Simulation summary

Compound	Symmetry	System	Method	Result
Sr4Au9Al13	P-6m2	-	r2SCAN meta-GGA	mean Bader charge (Sr) 1.39 e; mean Bader charge (Au) -2.84 e; mean Bader charge (Al) 1.54 e
Zr4Rh3Ge	Pm	-	r2SCAN meta-GGA	interband ε2 (3 eV) 17; interband ε2 (5 eV) 11
schneiderhöhnite (Fe4As5O13)	-	-	r2SCAN+U	bulk modulus 50 GPa
CrB-type YSi	-	-	r2SCAN meta-GGA	thermal expansion at 300 K (a) 6.2 ppm/K; thermal expansion at 300 K (b) 10.2 ppm/K; thermal expansion at 300 K (c) 12.2 ppm/K
ZrS2Br2	P-1	sheet, 2 layers	r2SCAN+D3(BJ)	mean electron mass 3.26 m_e
BaMg2Se3	Immm	for T = 300 K	r2SCAN+rVV10	median free path (heat carriers) 8.7 nm; median speed (heat carriers) 2.1 km/s; median lifetime (heat carriers) 4.9 ps
TaNb3B4	Cm	-	HSE06 hybrid DFT	density of states within about 0.2 eV of the Fermi level 0.212 states/eV per atom; shear modulus (Hill average) 223.5 GPa; Young's modulus (Hill average) 533.8 GPa; Poisson's ratio (Hill average) 0.194; longitudinal speed of sound in a polycrystal 7.964 km/s; transverse speed of sound in a polycrystal 4.907 km/s
Sr3YCoO6	R-3c	at 300 K	r2SCAN+U	cubic forces at classical thermal displacements percent of harmonic 14; four phonon percent of heat carrying phonons scattering 4; tunnelling percent of conductivity 7